LiBC4O8 [Pnma] by r²SCAN → V_zz(Li) 0.142 ×10²¹ V/m², quadrupole asymmetry parameter for lithium 0.88, abs(C_Q) for Li 0.137 MHz, highest Li NQR frequency 0.077 MHz, V_zz(B) -0.52 ×10²¹ V/m², quadrupole asymmetry parameter for boron 0.78
zirconium iron arsenide (Zr2FeAs) [P21/m] by r²SCAN → DOS at the Fermi level 0.52 per eV per atom
Li2MgHfSe4 [P2/m] by r²SCAN → V_zz(Mg) 0.58 ×10²¹ V/m², quadrupole asymmetry parameter for magnesium 0.07, abs(C_Q) for Mg 2.77 MHz, highest Mg NQR frequency 0.832 MHz, V_zz(Hf) -11.5 ×10²¹ V/m², quadrupole asymmetry parameter for hafnium 0.15
RbRhAs2O7 [P-1] by r²SCAN → conduction-band effective mass 1.60 m₀
InV2Cl6 [P-31m] by r2SCAN+U+rVV10 → onset of interband transitions 0.33 eV, solar-weighted absorptance of an optically thick sample 85 %, visible light transmittance of a 10 nm film 97 %, hyperbolic spectral bandwidth Δ(ħω) 0.00 eV, interband ε_2 averaged over 800–2500 nm 5.1
ordered Cd0.6Hg0.4S0.6Se0.4 [C2], (100)-oriented surface, 9.4 Å film by HSE06 → surface electron affinity χ 4.38 eV
Sb32O45 [R3m] by r2SCAN+rVV10 → formation energy from the elements -1.38 eV per atom
MnP-type PdGe [Pnma] by r²SCAN → Pd 4d partial density of states at the Fermi level per eV per Pd atom 0.17, Ge 4s partial density of states at the Fermi level per eV per Ge atom 0.073, Ge 4p partial density of states at the Fermi level per eV per Ge atom 0.25
rhodium arsenide (RhAs2) [P21/c], at 600 K by r²SCAN → frequency at 50% cumulative lattice thermal conductivity 83 cm⁻¹, frequency at 90% cumulative lattice thermal conductivity 171 cm⁻¹
Cs6K3GaSb4 [P63/mmc] by r2SCAN+rVV10 → energy above the convex hull 0.0 meV/atom, cohesive energy 2.18 eV per atom, crystal density 4.13 g/cm3, formation enthalpy with spin-orbit coupling -0.634 eV per atom; vs experimental value: density = 4.075 g/cm³ (hexagonal, calculated from X-ray cell)
copper chromium oxide (CuCrO3) [P-1] by r2SCAN+U → theoretical minimum direct energy gap 0.27 eV
gallium niobium oxide (GaNbO4) [C2/m], point defect Si_Ga, in the growth that favours it most by r2SCAN with HSE06 band edges (remark: further charges may be stable) → formation energy in the +1 charge state with the Fermi level at the valence band maximum -3.02 eV, formation energy in the 0 charge state with the Fermi level at the valence band maximum 1.43 eV